First-principles data

Task: estimate the DFT-r2SCAN result for Ge1 La2 N5 Ta1 [Cmc2_1].
Answer: linear pressure coefficient of Eg -10.8 meV/GPa, calculated hydrostatic deformation potential of the gap (dE_g/dlnV) 1.65 eV, calculated logarithmic volume derivative of the minimum direct bandgap 0.71 eV and bulk modulus −V(∂P/∂V) 153 GPa

Q: What does DFT-r2SCAN give for Ca1 F4 Pd1 [I4/mcm]?
A: The linear pressure coefficient of Eg is 4.4 meV/GPa, the calculated hydrostatic deformation potential of the gap (dE_g/dlnV) is -0.37 eV, the calculated logarithmic volume derivative of the minimum direct bandgap is -0.37 eV and the bulk modulus −V(∂P/∂V) is 84.9 GPa.

Task: estimate the r²SCAN+rVV10 result for As2 Hg1 K4 [R-3m].
Answer: linear pressure coefficient of Eg 120 meV/GPa, calculated hydrostatic deformation potential of the gap (dE_g/dlnV) -2.09 eV, calculated logarithmic volume derivative of the minimum direct bandgap -2.28 eV and bulk modulus −V(∂P/∂V) 17.5 GPa

Task: estimate the r²SCAN+U result for Cl2 Co2 O4 Sr3 [I4/mmm].
Answer: linear pressure coefficient of Eg -8.1 meV/GPa, calculated hydrostatic deformation potential of the gap (dE_g/dlnV) 0.52 eV, calculated logarithmic volume derivative of the minimum direct bandgap 1.10 eV, logarithmic derivative of the magnetic moment with respect to volume 0.06 and bulk modulus −V(∂P/∂V) 64.0 GPa

Q: What does r²SCAN+rVV10 give for Cl5 Cs2 F1 Ge1 [I4mm]?
A: The linear pressure coefficient of Eg is -132 meV/GPa, the calculated hydrostatic deformation potential of the gap (dE_g/dlnV) is 1.99 eV, the calculated logarithmic volume derivative of the minimum direct bandgap is 1.99 eV and the bulk modulus −V(∂P/∂V) is 15.0 GPa.

Task: estimate the DFT-r2SCAN result for Cu1 Mg2 O3 [C2/m].
Answer: linear pressure coefficient of Eg -19.2 meV/GPa, calculated hydrostatic deformation potential of the gap (dE_g/dlnV) 2.70 eV, calculated logarithmic volume derivative of the minimum direct bandgap 2.91 eV, logarithmic derivative of the magnetic moment with respect to volume -0.12 and bulk modulus −V(∂P/∂V) 140 GPa

Q: What does r²SCAN+rVV10 give for La1 Sc3 Te6 [P2_1/m]?
A: The linear pressure coefficient of Eg is -27.1 meV/GPa, the calculated hydrostatic deformation potential of the gap (dE_g/dlnV) is 1.46 eV, the calculated logarithmic volume derivative of the minimum direct bandgap is 1.29 eV and the bulk modulus −V(∂P/∂V) is 53.9 GPa.

Q: What does DFT-r2SCAN give for F6 Mg1 Sn2 [P2_1/c]?
A: The linear pressure coefficient of Eg is -110 meV/GPa, the calculated hydrostatic deformation potential of the gap (dE_g/dlnV) is 0.99 eV, the calculated logarithmic volume derivative of the minimum direct bandgap is 0.26 eV and the bulk modulus −V(∂P/∂V) is 9.0 GPa.

In the lab, Al2O3 (phase not stated) shows a bulk modulus of 257 GPa (ceramic, high purity).
Task: estimate the DFT-r2SCAN result for kappa-Al2O3.
Answer: linear pressure coefficient of Eg 43.5 meV/GPa, calculated hydrostatic deformation potential of the gap (dE_g/dlnV) -9.69 eV, calculated logarithmic volume derivative of the minimum direct bandgap -9.69 eV and bulk modulus −V(∂P/∂V) 222 GPa

Q: What does r²SCAN+rVV10 give for Nb2 Se9 [C2/c]?
A: The linear pressure coefficient of Eg is -97.3 meV/GPa, the calculated hydrostatic deformation potential of the gap (dE_g/dlnV) is 1.77 eV, the calculated logarithmic volume derivative of the minimum direct bandgap is 1.83 eV and the bulk modulus −V(∂P/∂V) is 18.2 GPa.

Task: estimate the DFT-r2SCAN result for Bi1 Ca2 In1 O6 [P2_1/c].
Answer: linear pressure coefficient of Eg 38.4 meV/GPa, calculated hydrostatic deformation potential of the gap (dE_g/dlnV) -5.33 eV, calculated logarithmic volume derivative of the minimum direct bandgap -4.93 eV and bulk modulus −V(∂P/∂V) 139 GPa

Q: What does DFT-r2SCAN give for Cu2 Mo1 O4 [Fd-3m]?
A: The linear pressure coefficient of Eg is -14.1 meV/GPa, the calculated hydrostatic deformation potential of the gap (dE_g/dlnV) is 1.76 eV, the calculated logarithmic volume derivative of the minimum direct bandgap is 1.76 eV and the bulk modulus −V(∂P/∂V) is 125 GPa.